Computed values

We ran r2SCAN+U on Mg2Ni3O8 (space group P63mc) and found that its electron band mass is 1.80 m₀.
When C$_3$H$_{10}$I$_3$NO$_3$Pb (space group C2, No. 5) is calculated with r2SCAN+rVV10, the electron band mass is 0.28 m₀.